Simulation summary

formula, space group, functional, remark, mixing energy relative to Pb3SSe2 and Pb3STe2 in the C2/m structure [meV/atom]
Pb6S2Te3Se, C2, TPSSh, doubtful: it includes the strain energy of another functional's geometry, 6.175